| compound | symmetry | functional | remark | result |
|---|---|---|---|---|
| MnPt2Al4 | R-3m, No. 166 | r²SCAN | doubtful | cell volume (hexagonal axes, 21 atoms) 323.0 Å³ |
| WTiSSe3 | P3m1, No. 156 | PBE+D3(BJ) | - | volume of the unit cell (6 atoms) 118.4 Å³ |
| TaIr | P4/mmm | rSCAN | - | cell volume (2 atoms) 31.77 Å³ |
| Ca2Zr5O12 | P1, No. 1 | GGA-PBE | - | conventional cell volume 245.1 Å³; number of atoms in the cell 19 |
| antifluorite dimagnesium plumbide | - | DFT-LDA | - | volume of the conventional unit cell (Z = 4) 305.6 Å³ |
| SiS2 | C2/m | rev-vdW-DF2 | - | volume of the unit cell 312.5 Å³; number of atoms in the cell 18 |
| CaScIrPt | Amm2, No. 38 | r²SCAN | doubtful: it relaxed to a cell whose proportions differ from the given one's by over 8% | cell volume V (Z = 2) 158.4 Å³ |
| GePbC2 | P3m1 | DFT-LDA | - | volume of the unit cell 239.7 Å³; number of formula units Z 4 |
| In3Ga2AsP4 | Imm2, No. 44 | GGA-PBEsol | - | volume of the unit cell (20 atoms) 473.8 Å³ |
| AgAlPt3O8 | R3m | PW91 | - | volume of the conventional unit cell (hexagonal axes, Z = 3) 476.5 Å³ |
| GeSiO4 | P2_1/c, No. 14 | GGA-PBEsol | - | volume of the conventional unit cell 102.9 Å³; number of formula units Z 2 |
| Cu5Ge2 | Cmcm | r²SCAN | - | volume of the unit cell 371.0 Å³; number of formula units Z 4 |